Y6Bi2AsTe3 in C2/m
functional: r²SCAN+rVV10
σ_abs/V for a small spherical nanoparticle in water at λ = 400–700 nm: 11 μm²/μm³
σ_abs/V for a small spherical nanoparticle in water at λ = 700–1350 nm: 14 μm²/μm³